Simulation summary

crystal & symmetry & system & theory & remark & result \\
\hline
hexagonal Hf$_2$CP & P6$_3$/mmc & - & LAK & - & D(E) averaged from about 0.2 eV below to about 0.2 eV above E$_F$ 0.344 states/eV per atom \\
Ni4N & Pm-3m & +2.4% biaxial strain in the (001) plane & DFT-HSE06 & doubtful: the cells may be in different spin or electronic states, so their differences needn't come from the stated change & D(E) averaged from about 0.2 eV below to about 0.2 eV above E$_F$ 0.127 states/eV per atom; spin polarization around the Fermi energy 20.13 %; largest single-site spin moment (m$_{max}$) 1.200 Bohr magnetons; E$_{strained}$ − E$_{unstrained}$ -105.8 meV atom⁻¹ \\
tetragonal Sc$_2$HfIn & P4/mmm & - & LAK & - & D(E) averaged from about 0.2 eV below to about 0.2 eV above E$_F$ 0.928 states/eV per atom; Fermi-surface average of v$_F$ 3.381 10⁵ m/s \\
diamond cubic Sn & - & -2% uniaxial strain along [110] & DFT-PBEsol & - & D(E) averaged from about 0.2 eV below to about 0.2 eV above E$_F$ 0.072 states/eV per atom; E$_{strained}$ − E$_{unstrained}$ 2.330 meV atom⁻¹; longitudinal stress in uniaxial tension (+) or compression (−) -1.009 GPa \\
rhombohedral Sr$_2$PdCu & R3m & -2% biaxial strain in the (11-20) plane & r2SCAN+SOC & - & D(E) averaged from about 0.2 eV below to about 0.2 eV above E$_F$ 0.643 states/eV per atom; Fermi-surface average of v$_F$ 4.852 10⁵ m/s; E$_{strained}$ − E$_{unstrained}$ 3.843 meV atom⁻¹; mean biaxial stress (tension positive) -0.982 GPa \\
monoclinic ZrSeTe & C2/m & -0.8% uniaxial strain along [010] & vdW-DF-cx & - & D(E) averaged from about 0.2 eV below to about 0.2 eV above E$_F$ 0.147 states/eV per atom \\
monoclinic MoP$_2$ & C2/m & - & DFT (LDA) & - & D(E) averaged from about 0.2 eV below to about 0.2 eV above E$_F$ 0.247 states/eV per atom \\
CoPtGeSi3 & R3m & - & DFT-r2SCAN & - & D(E) averaged from about 0.2 eV below to about 0.2 eV above E$_F$ 0.197 states/eV per atom; Hill shear modulus 45.61 GPa; Hill-averaged Young's modulus 125.1 GPa; C$_{11}$ 234.1 GPa; C$_{12}$ 106.8 GPa; C$_{13}$ 145.2 GPa \\
monoclinic VFePdNi & P2/m & - & optB88-vdW & - & D(E) averaged from about 0.2 eV below to about 0.2 eV above E$_F$ 1.012 states/eV per atom; Fermi-surface average of v$_F$ 2.635 10⁵ m/s; spin polarization around the Fermi energy -8.42 %; largest single-site spin moment (m$_{max}$) 2.344 Bohr magnetons \\
tetragonal TiMoN & P4/nmm & - & vdW-DF3-opt2 & - & D(E) averaged from about 0.2 eV below to about 0.2 eV above E$_F$ 0.621 states/eV per atom \\
orthorhombic TiMo$_2$ & Cmcm & - & DFT-r2SCAN & - & D(E) averaged from about 0.2 eV below to about 0.2 eV above E$_F$ 0.835 states/eV per atom; Drude plasma energy ħω_p averaged over directions 5.747 eV; directionally averaged resistivity–mean free path product 7.994 10⁻¹⁶ Ω m² \\